According to DFT-r2SCAN, Ca2RhZn (Amm2) has a plasma frequency of 3.78 eV, a Fermi velocity vF (rms) of 5.74 ×10⁵ m/s, a ρ·λ of 20.5 ×10⁻¹⁶ Ω m², a smallest principal plasma frequency of 2.96 eV, a largest principal plasma frequency of 4.74 eV and a product of resistivity and electron mean free path along the most favourable axis of 14.2 ×10⁻¹⁶ Ω m².
At the r²SCAN+rVV10 level, SnSbTe2 (P4/mmm) shows a plasma frequency of 6.63 eV, a Fermi velocity vF (rms) of 9.30 ×10⁵ m/s, a ρ·λ of 11.7 ×10⁻¹⁶ Ω m², a smallest principal plasma frequency of 6.56 eV, a largest principal plasma frequency of 6.76 eV and a product of resistivity and electron mean free path along the most favourable axis of 11.7 ×10⁻¹⁶ Ω m².
At the DFT-r2SCAN level, SrZn2Ga3 (P6/mmm) shows a plasma frequency of 7.39 eV, a Fermi velocity vF (rms) of 11.2 ×10⁵ m/s, a ρ·λ of 10.5 ×10⁻¹⁶ Ω m², a smallest principal plasma frequency of 7.34 eV, a largest principal plasma frequency of 7.48 eV and a product of resistivity and electron mean free path along the most favourable axis of 10.4 ×10⁻¹⁶ Ω m².
According to DFT-r2SCAN, Sr5Si3F (I4/mcm) has a plasma frequency of 1.06 eV, a Fermi velocity vF (rms) of 1.68 ×10⁵ m/s, a ρ·λ of 80.5 ×10⁻¹⁶ Ω m², a smallest principal plasma frequency of 0.97 eV, a largest principal plasma frequency of 1.23 eV and a product of resistivity and electron mean free path along the most favourable axis of 55.9 ×10⁻¹⁶ Ω m².
According to DFT-r2SCAN, KSr2Nb3O9 (P-3m1) has a plasma frequency of 3.91 eV, a Fermi velocity vF (rms) of 6.18 ×10⁵ m/s, a ρ·λ of 20.4 ×10⁻¹⁶ Ω m², a smallest principal plasma frequency of 3.80 eV, a largest principal plasma frequency of 3.96 eV and a product of resistivity and electron mean free path along the most favourable axis of 20.0 ×10⁻¹⁶ Ω m².
At the DFT-r2SCAN level, Zr6CuP2 (P-62m) shows a plasma frequency of 3.14 eV, a Fermi velocity vF (rms) of 2.75 ×10⁵ m/s, a ρ·λ of 15.3 ×10⁻¹⁶ Ω m², a smallest principal plasma frequency of 2.37 eV, a largest principal plasma frequency of 4.29 eV and a product of resistivity and electron mean free path along the most favourable axis of 8.40 ×10⁻¹⁶ Ω m².
According to DFT-r2SCAN, Ce2Fe17H3 (R-3m) has a plasma frequency of 2.40 eV, a Fermi velocity vF (rms) of 1.91 ×10⁵ m/s, a ρ·λ of 26.1 ×10⁻¹⁶ Ω m², a smallest principal plasma frequency of 2.30 eV, a largest principal plasma frequency of 2.58 eV and a product of resistivity and electron mean free path along the most favourable axis of 23.9 ×10⁻¹⁶ Ω m².
At the DFT-r2SCAN level, Ir9In5B4 (P-62m) shows a plasma frequency of 3.68 eV, a Fermi velocity vF (rms) of 5.06 ×10⁵ m/s, a ρ·λ of 19.5 ×10⁻¹⁶ Ω m², a smallest principal plasma frequency of 3.56 eV, a largest principal plasma frequency of 3.91 eV and a product of resistivity and electron mean free path along the most favourable axis of 17.8 ×10⁻¹⁶ Ω m².
At the DFT-r2SCAN level, Zr2AlSi2 (C2/c) shows a plasma frequency of 3.91 eV, a Fermi velocity vF (rms) of 4.88 ×10⁵ m/s, a ρ·λ of 16.5 ×10⁻¹⁶ Ω m², a smallest principal plasma frequency of 3.64 eV, a largest principal plasma frequency of 4.18 eV and a product of resistivity and electron mean free path along the most favourable axis of 14.6 ×10⁻¹⁶ Ω m².
At the DFT-r2SCAN level, La6Mg3N (R-3m) shows a plasma frequency of 1.71 eV, a Fermi velocity vF (rms) of 2.01 ×10⁵ m/s, a ρ·λ of 36.2 ×10⁻¹⁶ Ω m², a smallest principal plasma frequency of 1.62 eV, a largest principal plasma frequency of 1.76 eV and a product of resistivity and electron mean free path along the most favourable axis of 34.5 ×10⁻¹⁶ Ω m².
At the DFT-r2SCAN level, La3Au4Sn2 (C2/m) shows a plasma frequency of 2.76 eV, a Fermi velocity vF (rms) of 5.27 ×10⁵ m/s, a ρ·λ of 35.5 ×10⁻¹⁶ Ω m², a smallest principal plasma frequency of 2.19 eV, a largest principal plasma frequency of 3.22 eV and a product of resistivity and electron mean free path along the most favourable axis of 25.8 ×10⁻¹⁶ Ω m².
According to DFT-r2SCAN, Y3Pd2Zn3 (P-62m) has a plasma frequency of 3.61 eV, a Fermi velocity vF (rms) of 4.51 ×10⁵ m/s, a ρ·λ of 19.0 ×10⁻¹⁶ Ω m², a smallest principal plasma frequency of 2.84 eV, a largest principal plasma frequency of 4.79 eV and a product of resistivity and electron mean free path along the most favourable axis of 10.4 ×10⁻¹⁶ Ω m².
At the DFT-r2SCAN level, In2Ga9Sn (P4/mmm) shows a plasma frequency of 9.91 eV, a Fermi velocity vF (rms) of 13.8 ×10⁵ m/s, a ρ·λ of 7.38 ×10⁻¹⁶ Ω m², a smallest principal plasma frequency of 9.76 eV, a largest principal plasma frequency of 9.99 eV and a product of resistivity and electron mean free path along the most favourable axis of 7.19 ×10⁻¹⁶ Ω m².
According to r²SCAN+rVV10, KAmSe4 (P4/nbm) has a plasma frequency of 0.90 eV, a Fermi velocity vF (rms) of 1.98 ×10⁵ m/s, a ρ·λ of 141 ×10⁻¹⁶ Ω m², a smallest principal plasma frequency of 0.11 eV, a largest principal plasma frequency of 1.10 eV and a product of resistivity and electron mean free path along the most favourable axis of 94.6 ×10⁻¹⁶ Ω m².
According to DFT-r2SCAN, SrPd9Al2 (I4_1/amd) has a plasma frequency of 4.03 eV, a Fermi velocity vF (rms) of 5.19 ×10⁵ m/s, a ρ·λ of 16.8 ×10⁻¹⁶ Ω m², a smallest principal plasma frequency of 3.76 eV, a largest principal plasma frequency of 4.17 eV and a product of resistivity and electron mean free path along the most favourable axis of 16.0 ×10⁻¹⁶ Ω m².
At the DFT-r2SCAN level, GdCr2Si2 (I4/mmm) shows a plasma frequency of 3.11 eV, a Fermi velocity vF (rms) of 3.64 ×10⁵ m/s, a ρ·λ of 20.1 ×10⁻¹⁶ Ω m², a smallest principal plasma frequency of 2.74 eV, a largest principal plasma frequency of 3.28 eV and a product of resistivity and electron mean free path along the most favourable axis of 18.7 ×10⁻¹⁶ Ω m².
According to DFT-r2SCAN, Ni15PdGe4 (P4/mmm) has a plasma frequency of 2.20 eV, a Fermi velocity vF (rms) of 1.66 ×10⁵ m/s, a ρ·λ of 21.4 ×10⁻¹⁶ Ω m², a smallest principal plasma frequency of 1.47 eV, a largest principal plasma frequency of 2.49 eV and a product of resistivity and electron mean free path along the most favourable axis of 16.4 ×10⁻¹⁶ Ω m².
According to DFT-r2SCAN, Zr2PtBe2 (P4/mbm) has a plasma frequency of 3.48 eV, a Fermi velocity vF (rms) of 3.34 ×10⁵ m/s, a ρ·λ of 15.6 ×10⁻¹⁶ Ω m², a smallest principal plasma frequency of 2.01 eV, a largest principal plasma frequency of 5.31 eV and a product of resistivity and electron mean free path along the most favourable axis of 7.24 ×10⁻¹⁶ Ω m².
According to DFT-r2SCAN, Mg4Ag5Zn (P4/mmm) has a plasma frequency of 8.09 eV, a Fermi velocity vF (rms) of 12.9 ×10⁵ m/s, a ρ·λ of 9.94 ×10⁻¹⁶ Ω m², a smallest principal plasma frequency of 7.70 eV, a largest principal plasma frequency of 8.28 eV and a product of resistivity and electron mean free path along the most favourable axis of 9.41 ×10⁻¹⁶ Ω m².
At the DFT-r2SCAN level, Ca5LaZn6 (Cmmm) shows a plasma frequency of 3.81 eV, a Fermi velocity vF (rms) of 4.71 ×10⁵ m/s, a ρ·λ of 17.0 ×10⁻¹⁶ Ω m², a smallest principal plasma frequency of 3.64 eV, a largest principal plasma frequency of 4.01 eV and a product of resistivity and electron mean free path along the most favourable axis of 15.1 ×10⁻¹⁶ Ω m².
At the DFT-r2SCAN level, Tm3Rh3Ga8 (Immm) shows a plasma frequency of 3.12 eV, a Fermi velocity vF (rms) of 3.51 ×10⁵ m/s, a ρ·λ of 20.0 ×10⁻¹⁶ Ω m², a smallest principal plasma frequency of 2.31 eV, a largest principal plasma frequency of 3.47 eV and a product of resistivity and electron mean free path along the most favourable axis of 17.2 ×10⁻¹⁶ Ω m².
At the DFT-r2SCAN level, PtIn6Ge2 (P-62m) shows a plasma frequency of 5.52 eV, a Fermi velocity vF (rms) of 8.21 ×10⁵ m/s, a ρ·λ of 14.2 ×10⁻¹⁶ Ω m², a smallest principal plasma frequency of 5.23 eV, a largest principal plasma frequency of 6.05 eV and a product of resistivity and electron mean free path along the most favourable axis of 12.9 ×10⁻¹⁶ Ω m².
At the DFT-r2SCAN level, Pd4Cu3Bi (P4/mmm) shows a plasma frequency of 4.42 eV, a Fermi velocity vF (rms) of 5.74 ×10⁵ m/s, a ρ·λ of 16.2 ×10⁻¹⁶ Ω m², a smallest principal plasma frequency of 4.08 eV, a largest principal plasma frequency of 5.03 eV and a product of resistivity and electron mean free path along the most favourable axis of 13.6 ×10⁻¹⁶ Ω m².
At the DFT-r2SCAN level, ScGa2Ge (P4/mmm) shows a plasma frequency of 7.07 eV, a Fermi velocity vF (rms) of 9.48 ×10⁵ m/s, a ρ·λ of 10.3 ×10⁻¹⁶ Ω m², a smallest principal plasma frequency of 6.99 eV, a largest principal plasma frequency of 7.25 eV and a product of resistivity and electron mean free path along the most favourable axis of 9.90 ×10⁻¹⁶ Ω m².